Zn₆GaBi in R-3m
functional: DFT (PBE)
unit cell volume (hexagonal axes, 24 atoms): 446.6 Å³

MgGeH₆ in R-3
functional: rMS-RPBEl
unit cell volume (hexagonal axes): 243.4 Å³
number of formula units Z: 3
volume per atom: 10.14 Å³

CdBiP in I2₁2₁2₁
functional: DFT (PBEsol)
unit cell volume: 317.4 Å³
number of formula units Z: 4

Fe₄CuAl₅ in P4/mmm
functional: MACE-MPA-0 (machine-learned potential)
unit cell volume: 119.2 Å³
number of formula units Z: 1

La4Sb3O4 in Amm2
functional: r2SCAN+rVV10
unit cell volume (Z = 2): 512.2 Å³
volume per atom: 23.28 Å³

AuCu3-type YPd₃
functional: PBE0
unit cell volume (Z = 1): 68.80 Å³

Co5Ti6 in Immm
functional: r2SCAN+rVV10
unit cell volume: 296.8 Å³
number of atoms in the cell: 22

SrTiO3 in P21/m
functional: HSE06 hybrid DFT
unit cell volume (Z = 2): 164.0 Å³
volume per atom: 16.40 Å³

MnSiN2 in P41212
functional: r2SCAN meta-GGA
unit cell volume: 176.2 Å³
number of atoms in the cell: 16

La₄Pt₂Cu₃Ag₃ in Fmm2
functional: PET-OMat-S (machine-learned potential)
unit cell volume: 1108 Å³
number of formula units Z: 4

Mo₂HfCN₂ in I4/mmm
functional: SevenNet-l3i5 (machine-learned potential)
unit cell volume: 132.9 Å³
number of formula units Z: 2

delafossite YCuO₂ in R-3m
functional: r2SCAN meta-GGA
unit cell volume (hexagonal axes): 183.7 Å³
number of formula units Z: 3

Ag₂Ga₂SeSTe₂ in P1
functional: HSE06 hybrid DFT
unit cell volume: 215.4 Å³
number of atoms in the cell: 8

Ag₇CuAl₈O₁₆ in P-6m2
functional: HSE06 hybrid DFT
unit cell volume: 348.8 Å³
number of formula units Z: 1

pyrite-type CdS2 in Pa-3
functional: DFT (PBE)
unit cell volume: 262.4 Å³
number of atoms in the cell: 12

Nb₂Mo in Cmcm
functional: r2SCAN meta-GGA
unit cell volume (Z = 4): 205.4 Å³
volume per atom: 17.12 Å³

In4NAs2P in P3m1
functional: PET-MAD-S 1.6 (machine-learned potential)
unit cell volume: 193.7 Å³
number of atoms in the cell: 8

4H-Ge in P63/mmc
functional: MACE-MPA-0 (machine-learned potential)
unit cell volume (8 atoms): 188.0 Å³

Pt₅Au in P-62m
functional: SevenNet-l3i5 (machine-learned potential)
unit cell volume: 96.95 Å³
number of atoms in the cell: 6

cubic zirconium carbide
functional: DFT (PBEsol)
unit cell volume (8 atoms): 101.8 Å³
volume per atom: 12.72 Å³

La₅Y₃O₁₂ in I2₁2₁2₁
functional: r2SCAN meta-GGA
unit cell volume: 1366 Å³
number of formula units Z: 4

K2NiF4-type dicalcium silicate
functional: TM
unit cell volume: 149.5 Å³
number of formula units Z: 2
volume per atom: 10.68 Å³

GeSiSe₃ in P2₁/c
functional: r2SCAN+D4
unit cell volume (Z = 4): 515.6 Å³

phosphine in R3m
functional: r2SCAN+D4
unit cell volume (hexagonal axes, 12 atoms): 191.2 Å³